Simulation summary

formula, symmetry, system, method, remark, result
AlGa₆Ca₂, P3̄m1, -, r²SCAN, -, "plasma frequency 5.20 eV; RMS Fermi velocity 8.02 ×10⁵ m/s; ρλ 15.5 ×10⁻¹⁶ Ω m²; lowest plasma frequency ω_p 3.32 eV; ω_p,max 5.92 eV; product of bulk resistivity and mean free path (ρ_0λ) along the optimal axis 12.5 ×10⁻¹⁶ Ω m²"
Cd₃Hg₂MgS₃Te₃, P31m, -, HSE06, -, V/N 29.9 Å3/atom
Ni2VPO7, Cm, spins parallel, N12, doubtful: the cell isn't fully relaxed, magnetic moment 0.36 μ_B/atom
monolayer SnS stacked on monolayer PtTe₂, -, -, r²SCAN+rVV10 with HSE06 band edges, this method failed a lab check: barrier for holes, VBM of PtTe₂ relative to SnS 0.670 eV
PbCo₂Mn, Fm3̄m, -, PET-OMat-S (machine-learned potential), -, lowest zone-center optical phonon frequency (negative if imaginary) 171.3 cm^-1
Ag3Zn, P63/mmc, -, r²SCAN, -, "ħω_p (intraband, unscreened) 8.31 eV; lowest bare plasma energy over all polarisations 7.81 eV; −Re(ε)/Im(ε) at a wavelength of 633 nm 4.7; percentage of solar radiation absorbed by an opaque slab 11 %; light transmittance τ_v of a 10 nm layer 43 %; width of the photon-energy range with hyperbolic dispersion 0.00 eV"
AlPd₂Ca, R3̄m, -, r²SCAN, -, "ħω_p (intraband, unscreened) 6.73 eV; lowest bare plasma energy over all polarisations 5.02 eV; energy of the lowest-lying plasmon 6.88 eV; −Re(ε)/Im(ε) at a wavelength of 633 nm 1.4; percentage of solar radiation absorbed by an opaque slab 30 %"
Sn₅Y₈Sb, I4̄, -, r²SCAN, -, C11 128 GPa; C12 34.8 GPa; C13 32.2 GPa; C33 127 GPa; C44 29.7 GPa; C66 31.3 GPa